First-principles data

crystal & symmetry & method & result \\
\hline
Cu15O12(AsO4)2 & No. 1 & r2SCAN & volume of the unit cell (Z = 1) 417.4 Å³; volume per atom 11.28 Å³ \\
In4BNAs4 & No. 160 & PET-OMat-S (machine-learned potential) & volume of the unit cell (hexagonal axes, 30 atoms) 704.6 Å³ \\
MgCdZnSe3 & P3m1 & WC & volume of the unit cell (6 atoms) 155.8 Å³ \\
Sr & Fm-3m & PBEsol & volume of the unit cell 207.3 Å³; number of atoms in the cell 4 \\
Rb2Pd3Se4 & No. 70 & PET-OMat-S+D3(BJ) (machine-learned potential) & volume of the unit cell (Z = 8) 1885 Å³ \\
HfB2 & Cmmm & RPBE & volume of the unit cell (Z = 2) 60.64 Å³ \\
TiPtTe4 & No. 10 & rev-vdW-DF2 & volume of the unit cell 159.9 Å³; number of atoms in the cell 6 \\
Cd2Al3GaS8 & No. 5 & PET-OMAD-S (machine-learned potential) & volume of the unit cell (28 atoms) 618.8 Å³ \\
Al5P4Bi & I-4 & PBEsol & volume of the unit cell (Z = 2) 445.0 Å³ \\
InF3 & R-3c & r2SCAN & volume of the unit cell (hexagonal axes, Z = 6) 354.5 Å³ \\
BaSrSn4 & No. 10 & PBEsol & volume of the unit cell 198.9 Å³; number of atoms in the cell 6 \\
Pt2AuAg & No. 12 & PET-OMAD-S (machine-learned potential) & volume of the unit cell 126.2 Å³; number of formula units Z 2 \\